DFT results

Within r2SCAN, Ti3Ge [Pm-3n] is found to have a conventional cell volume of 127.8 Å³ and a number of formula units Z of 2.

RuBiO₄ [P1, #1] was studied in HSE06, where its unit cell volume equals 301.0 Å³ and its number of atoms in the cell equals 24.